Simulation summary

When cubic Ti7TaC8 (Fm-3m) is calculated with DFT (r2SCAN), the V(300 K) is 10.37 Å³/atom, the ρ(300 K) is 6.13 g/cc, the static bulk modulus B0 is 272 GPa, the bulk modulus (0 K) is 266 GPa, the bulk modulus (300 K) is 263 GPa and the isobaric heat capacity at room temperature is 282 J/(mol K).